Compound & Symmetry & Theory & Cell volume V (28 atoms) [Å³] \\
\hline
NbW5Ta & Fmm2, No. 42 & PBEsol & 451.8 \\